Simulation summary

We ran PET-MAD-S 1.6 (machine-learned potential) on CsNa2VO4 (I-42m) and found that its Hill-averaged shear modulus G_H is 18.48 GPa, its aggregate Young's modulus Y (VRH) is 48.90 GPa, its elastic stiffness constant C11 is 86.50 GPa, its elastic stiffness constant C12 is 36.38 GPa, its elastic stiffness constant C13 is 27.39 GPa and its elastic stiffness constant C33 is 65.10 GPa.

When Ti₂TaMoRh₂ (P4mm) is calculated with PET-OMat-S (machine-learned potential), the Hill-averaged shear modulus G_H is 41.12 GPa, the aggregate Young's modulus Y (VRH) is 114.1 GPa, the elastic stiffness constant C11 is 200.9 GPa, the elastic stiffness constant C12 is 137.2 GPa, the elastic stiffness constant C13 is 154.7 GPa and the elastic stiffness constant C33 is 245.1 GPa.

When ordered In₀.₇₅Ga₀.₂₅As₀.₇₅Sb₀.₂₅ (R3m) is calculated with PET-OMat-S (machine-learned potential), the Hill-averaged shear modulus G_H is 25.92 GPa, the aggregate Young's modulus Y (VRH) is 65.74 GPa, the elastic stiffness constant C11 is 87.57 GPa, the elastic stiffness constant C12 is 30.65 GPa, the elastic stiffness constant C13 is 24.01 GPa and the elastic stiffness constant C33 is 93.22 GPa.

When Lu2GeMoO8 (I-4) is calculated with DFT (PBEsol), the Hill-averaged shear modulus G_H is 29.35 GPa, the aggregate Young's modulus Y (VRH) is 83.03 GPa, the elastic stiffness constant C11 is 282.6 GPa, the elastic stiffness constant C12 is 140.6 GPa and the elastic stiffness constant C13 is 95.25 GPa.